Computed values

Formula & Space group & Method & Remark & Isotropic aggregate V_P [km/s] & Transverse acoustic velocity v_T in polycrystalline form [km/s] & Debye characteristic temperature from elastic data [K] & observed \\
\hline
monoclinic AgInSn & P2/m & PBEsol & - & 3.226 & 1.487 & 176.8 & - \\
antiperovskite Ba3SnO & Pm-3m & r2SCAN & - & 3.726 & 2.220 & 228.9 & - \\
monoclinic GeSi3Sn4 & Cm & PET-MAD-S 1.6 (machine-learned potential) & - & 4.555 & 2.591 & 283.4 & - \\
CoGe2 & I4/mmm & HSE06 & - & 4.848 & 2.271 & 318.2 & - \\
orthorhombic CN2Nb3 & Amm2 & PBEsol & - & 8.124 & 4.588 & 673.3 & - \\
cubic Ca3OZn & Pm-3m & MACE-MPA-0 (machine-learned potential) & - & 5.234 & 3.026 & 352.6 & - \\
orthorhombic Al2CaLa2 & Cmmm & PBEsol & - & 3.648 & 2.057 & 217.3 & - \\
orthorhombic Fe6NiPt5 & Immm & PBEsol & - & 5.055 & 2.706 & 382.6 & - \\
NaCdP & F-43m & PET-MAD-S 1.6 (machine-learned potential) & - & 4.576 & 2.687 & 318.9 & - \\
cubic Co4NbRu & F-43m & PBEsol & - & 6.194 & 3.290 & 479.8 & - \\
orthorhombic Fe4MnNi3 & Pmmm & HSE06 & doubtful: it relaxed to a cell whose proportions differ from the given one's by over 8% & 5.401 & 2.775 & 399.8 & - \\
cubic K4NbO12Ta3 & Im-3m & SevenNet-0 (machine-learned potential) & - & 7.224 & 4.193 & 586.8 & - \\
tetragonal AlCoRuV & P4mm & r2SCAN & - & 6.898 & 3.906 & 556.0 & - \\
Ir7Sn & Fm-3m & GFN1-xTB (tight binding) & - & 4.434 & 2.525 & 339.9 & - \\
Li3Lu2ScTe6 & P-31m & PBEsol & - & 3.372 & 2.038 & 227.0 & - \\
cubic magnesium germanide & - & PET-OMat-S (machine-learned potential) & - & 5.730 & 3.482 & 409.0 & Debye temperature 488 K \\
orthorhombic Co5Ni7 & Cmmm & PBEsol & - & 6.512 & 3.591 & 546.1 & - \\
cubic AsBaInO6Sr & F-43m & MACE-MPA-0 (machine-learned potential) & - & 6.212 & 3.580 & 500.3 & - \\
trigonal AlPd9Sn2 & P-3m1 & HSE06 & - & 4.708 & 2.264 & 303.8 & - \\
cubic NbNi5 & F-43m & MACE-MPA-0 (machine-learned potential) & - & 6.506 & 3.454 & 500.8 & - \\
monoclinic AlBGaSb3 & Cm & HSE06 & - & 4.902 & 2.906 & 327.8 & - \\
orthorhombic Fe2Ir5Si & Pbam & PBEsol & not the ground state & 4.915 & 2.647 & 372.2 & - \\